Calculations on YAsP4 (space group P21/m, #11) with r2SCAN yield a unit cell volume (Z = 2) of 253.4 Å³.